Calculated properties

compound & space group & functional & vibrational free energy at 50 K [meV per atom] & vibrational free energy at 100 K [meV per atom] & vibrational free energy at 200 K [meV per atom] & vibrational free energy at 298 K [meV per atom] & vibrational free energy at 600 K [meV per atom] & vibrational free energy at 1000 K [meV per atom] \\
\hline
lanthanum fluoride selenide (LaSeF) & P6$_{3}$/mmc, hexagonal & DFT (r2SCAN) & 31 & 27 & 8 & -23 & -158 & -397 \\
L12 VCo$_{3}$ & - & DFT (r2SCAN) & 38 & 36 & 23 & 0.0 & -114 & -324 \\
TlYSe$_{2}$ & R-3m, rhombohedral & r2SCAN+rVV10 & 19 & 11 & -18 & -59 & -230 & -516 \\
MgSe & P63/m & r2SCAN+rVV10 & 34 & 30 & 10 & -19 & -152 & -388 \\
Ca3Al2(SeO3)6 & R-3c & DFT (r2SCAN) & 71 & 70 & 61 & 44 & -40 & -207 \\
Ba2OI2 & Ibam & r2SCAN+rVV10 & 21 & 13 & -18 & -60 & -232 & -520 \\
YAl$_{2}$Si$_{2}$ & P-3m1, trigonal & DFT (r2SCAN) & 45 & 43 & 31 & 9 & -98 & -298 \\
Ca$_{4}$Si$_{2}$O$_{7}$F$_{2}$ & P2$_{1}$/c, monoclinic & DFT (r2SCAN) & 73 & 72 & 63 & 47 & -37 & -203 \\
germanium antimonide (GeSb) & C2/m, monoclinic & r2SCAN+rVV10 & 26 & 20 & -4 & -39 & -189 & -449 \\
Y$_{2}$AgAuO$_{4}$ & P-6m2, hexagonal & DFT (r2SCAN) & 51 & 47 & 32 & 7 & -106 & -312 \\
Zr$_{2}$Se$_{3}$S & Pmn2$_{1}$, orthorhombic & r2SCAN+rVV10 & 30 & 26 & 6 & -24 & -160 & -401 \\
Ca$_{2}$CuZn$_{2}$P$_{3}$ & P6$_{3}$/mmc, hexagonal & DFT (r2SCAN) & 36 & 34 & 18 & -8 & -129 & -349 \\